Formula  Space group  Theory  Result
K2CdPuS4  P2/m  r2SCAN+rVV10  hole effective density of states (Nv) at 300 K 5.3e+19 cm⁻³; VB1–VB2 splitting in the spin channel of the VBM 0.18 eV; E_VBM − E_VBM(opposite spin) 0.38 eV
Rb2KWF6  Fm-3m  r2SCAN+U  hole effective density of states (Nv) at 300 K 3e+21 cm⁻³; VB1–VB2 splitting in the spin channel of the VBM 0.00 eV
EuSnSbO6  P312  DFT-r2SCAN  hole effective density of states (Nv) at 300 K 3.3e+20 cm⁻³; VB1–VB2 splitting in the spin channel of the VBM 0.02 eV; E_VBM − E_VBM(opposite spin) 0.28 eV
CsGaUBr6  P-31c  r2SCAN+U  hole effective density of states (Nv) at 300 K 1.5e+20 cm⁻³; VB1–VB2 splitting in the spin channel of the VBM 0.00 eV; E_VBM − E_VBM(opposite spin) 0.26 eV
C17H11CoN3O4  Pc  r2SCAN+rVV10  hole effective density of states (Nv) at 300 K 1.2e+21 cm⁻³; VB1–VB2 splitting in the spin channel of the VBM 0.00 eV; E_VBM − E_VBM(opposite spin) 0.12 eV
GdMnO3  Pnma  r2SCAN+U  hole effective density of states (Nv) at 300 K 1.2e+20 cm⁻³; VB1–VB2 splitting in the spin channel of the VBM 0.52 eV; E_VBM − E_VBM(opposite spin) 1.65 eV
Rb2CdPuS4  P2/m  r2SCAN+rVV10  hole effective density of states (Nv) at 300 K 6.7e+19 cm⁻³; VB1–VB2 splitting in the spin channel of the VBM 0.14 eV; E_VBM − E_VBM(opposite spin) 0.35 eV
NaCrVCl6  P-31c  r2SCAN+U  hole effective density of states (Nv) at 300 K 2.5e+21 cm⁻³; VB1–VB2 splitting in the spin channel of the VBM 0.00 eV; E_VBM − E_VBM(opposite spin) 2.16 eV
Na6MnF8  Fm-3m  r2SCAN+U  hole effective density of states (Nv) at 300 K 2e+21 cm⁻³; VB1–VB2 splitting in the spin channel of the VBM 0.00 eV
V3O4F2  Pc  r2SCAN+U  hole effective density of states (Nv) at 300 K 5.5e+20 cm⁻³; VB1–VB2 splitting in the spin channel of the VBM 0.00 eV; E_VBM − E_VBM(opposite spin) 2.17 eV
NaMnMoF6  P-31c  r2SCAN+U  hole effective density of states (Nv) at 300 K 2e+21 cm⁻³; VB1–VB2 splitting in the spin channel of the VBM 0.00 eV
NaInNpCl6  P-31c  r2SCAN+rVV10  hole effective density of states (Nv) at 300 K 1.9e+19 cm⁻³; VB1–VB2 splitting in the spin channel of the VBM 0.08 eV; E_VBM − E_VBM(opposite spin) 0.08 eV
Ni(SO4)2  R3  r2SCAN+U  hole effective density of states (Nv) at 300 K 1.2e+21 cm⁻³; VB1–VB2 splitting in the spin channel of the VBM 0.00 eV; E_VBM − E_VBM(opposite spin) 0.16 eV
CdRuF6  R-3  DFT-r2SCAN  hole effective density of states (Nv) at 300 K 4.3e+20 cm⁻³; E_VBM − E_VBM(opposite spin) 0.72 eV
C10H8CuN2O6V2  P-1  r2SCAN+rVV10  hole effective density of states (Nv) at 300 K 1.2e+21 cm⁻³; VB1–VB2 splitting in the spin channel of the VBM 0.44 eV; E_VBM − E_VBM(opposite spin) 0.16 eV
ZnCr2(PO4)2  C2/c  r2SCAN+U  hole effective density of states (Nv) at 300 K 7.4e+20 cm⁻³; VB1–VB2 splitting in the spin channel of the VBM 0.00 eV; E_VBM − E_VBM(opposite spin) 0.51 eV
C8H16Cl2CuHg2N8  P-1  r2SCAN+rVV10  hole effective density of states (Nv) at 300 K 6.5e+20 cm⁻³; VB1–VB2 splitting in the spin channel of the VBM 1.24 eV; E_VBM − E_VBM(opposite spin) 1.05 eV
MnCr3(PO4)4  Pm  r2SCAN+U  hole effective density of states (Nv) at 300 K 8.5e+19 cm⁻³; VB1–VB2 splitting in the spin channel of the VBM 0.11 eV; E_VBM − E_VBM(opposite spin) 0.09 eV
Sr3Fe3NbSi2O14  P321  r2SCAN+U  hole effective density of states (Nv) at 300 K 1.2e+20 cm⁻³; VB1–VB2 splitting in the spin channel of the VBM 0.06 eV; E_VBM − E_VBM(opposite spin) 0.27 eV
RbYVBr6  P-31c  r2SCAN+U+rVV10  hole effective density of states (Nv) at 300 K 1.7e+21 cm⁻³; VB1–VB2 splitting in the spin channel of the VBM 0.00 eV; E_VBM − E_VBM(opposite spin) 1.64 eV
MgCoSn2V3(PO4)6  P1  r2SCAN+U  hole effective density of states (Nv) at 300 K 9e+20 cm⁻³; VB1–VB2 splitting in the spin channel of the VBM 0.03 eV; E_VBM − E_VBM(opposite spin) 1.15 eV
Ba2CoNpO6  Fm-3m  r2SCAN+U  hole effective density of states (Nv) at 300 K 9.2e+20 cm⁻³; VB1–VB2 splitting in the spin channel of the VBM 0.00 eV; E_VBM − E_VBM(opposite spin) 0.04 eV
CaLa2NpN4  Fmm2  DFT-r2SCAN  hole effective density of states (Nv) at 300 K 2e+20 cm⁻³; VB1–VB2 splitting in the spin channel of the VBM 0.01 eV; E_VBM − E_VBM(opposite spin) 0.96 eV
Ni2Fe3P6TeO24  R3  r2SCAN+U  hole effective density of states (Nv) at 300 K 3.7e+20 cm⁻³; VB1–VB2 splitting in the spin channel of the VBM 0.63 eV; E_VBM − E_VBM(opposite spin) 0.74 eV